compound, space group, functional, remark, result
Ga23ZnRu8, "C2/m, No. 12", DFT (r2SCAN), -, total magnetization per formula unit 0.00 μ_B
Co3Ir, "R-3m, No. 166", DFT (LDA), other calculations of this phase find no net moment, net moment per formula unit 5.05 μB
Mo3Sb4AsTe2, "I4/mmm, No. 139", r2SCAN+rVV10, -, magnetic moment 0.00 μB per formula unit
Al2LiH, "P4/nmm, No. 129", DFT (r2SCAN), -, magnetic moment 0.00 μB per formula unit
Mo3AlO8, "P-1, No. 2", DFT (r2SCAN), -, total spin moment per formula unit 0.00 μB
SnBaTeIF, "P4/nmm, No. 129", optB86b-vdW, -, magnetic moment 0.00 μB/formula unit
PtAcP, "P6_3/mmc, No. 194", DFT (r2SCAN), -, net moment per formula unit 0.00 μB
Bi6IrO12, R-3, DFT (PBEsol), -, magnetic moment 0.00 μB/formula unit
Co3CrSm2Si4, "P-4m2, No. 115", DFT (r2SCAN), 4f moments left out; the magnetic order is undecided, magnetic moment 2.6 μB per formula unit
BaSn, Pm-3m, DFT (PBE), -, total spin moment 0.00 μB/formula unit
ZnAgPd4I, "P4/mmm, No. 123", DFT (r2SCAN), -, magnetic moment 0.00 μB per formula unit
Ga2SnBi2, I4/mmm, r2SCAN+rVV10, -, total spin moment 0.00 μB per formula unit
Sr2AgInAsPH2, R3m, DFT (r2SCAN), -, magnetic moment per formula unit 0.00 μB
FeLiCl4, "Pmn2_1, No. 31", DFT (PBE), -, net moment per formula unit 0.00 μB
Sr2CuRhO6, I4/m, DFT (r2SCAN), -, total spin moment 4.0 μB per formula unit
Lu2YC, P-3m1, r2SCAN+D4, the magnetic order is undecided, total spin moment 0.2 μB per formula unit